Calculated properties

At the r2SCAN+U shifted to the HSE06 gap level, Li5NiF8 (space group Cmmm) shows a threshold energy for direct absorption of 1 per micrometer of 4.48 eV, a calculated absorption onset relative to the band gap of 1.18 eV, a threshold energy for direct absorption of 10 per micrometer of 5.25 eV, a 589 nm absorption coefficient due to k-conserving transitions of 0.00 per μm and an ideal solar cell efficiency η (thickness L = 0.5 μm, direct absorption) of 0.0 %.
At the DFT-r2SCAN level, Mo3SiB2 (space group I-4m2) shows a net magnetization of 0.00 μ_B/atom.
According to DFT-r2SCAN, AuInGa (space group F-43m) has a first-neighbor distance r(Au–Ga) of 2.76 Å and a first-neighbor distance r(Au–In) of 2.76 Å.
At the DFT-r2SCAN level, ZrNbP (space group Pnma) shows a G of 107 GPa and an E of 267 GPa.